Computed values

TiAs [#187]
functional: PBEsol+DMFT
electronic specific heat coefficient C$_{el}$/T: 11.970 mJ/(mol K²)

Ba$_{2}$CrO$_{4}$ [#14]
functional: r²SCAN+U
phonon entropy S$_{ph}$(50 K): 23.8 J/(mol K)
phonon entropy S$_{ph}$(100 K): 69.3 J/(mol K)
phonon entropy S$_{ph}$(200 K): 143.5 J/(mol K)
phonon entropy S$_{ph}$(298 K): 198.1 J/(mol K)
phonon entropy S$_{ph}$(600 K): 307.3 J/(mol K)
phonon entropy S$_{ph}$(1000 K): 393.4 J/(mol K)